Simulation summary

formula, space group, method, result
CuLa3SiS7, "P63, No. 173", HSE06 hybrid DFT, volume of the unit cell (Z = 2) 539.8 Å³; volume per atom 22.49 Å³
Bi2Cu, "C2/m, No. 12", r2SCAN+rVV10, volume of the unit cell (Z = 4) 295.7 Å³; volume per atom 24.64 Å³